First-principles data

Compound, Space group, Theory, Maximum magnitude of the sphere-integrated Cm moment [Bohr magnetons], Maximum absolute local magnetic moment on Mn (atomic-sphere integration) [Bohr magnetons], Maximum absolute local magnetic moment on O (atomic-sphere integration) [Bohr magnetons]
cubic Ra2MnCmO6, "Fm-3m, no. 225", HSE06, 5.91, 2.94, 0.14